Simulation summary

Q: What does optPBE-vdW give for rhombohedral Cs<sub>2</sub>H<sub>6</sub>GeO<sub>6</sub> (space group R-3, #148)?
A: The c<sub>33</sub> is 17.13 GPa, the c<sub>44</sub> is 6.16 GPa, the Poisson's ratio (Hill) is 0.385, the speed of sound (longitudinal, polycrystalline) is 2.622 km s⁻¹, the transverse wave speed c<sub>T</sub> in a polycrystalline solid is 1.132 km s⁻¹ and the Debye temperature derived from elastic moduli is 162.6 K.

Task: estimate the PBEsol result for orthorhombic CuSe<sub>3</sub>Br (space group Pmna, #53).
Answer: c<sub>33</sub> 57.9 GPa, c<sub>44</sub> 13.9 GPa and c<sub>66</sub> 7.5 GPa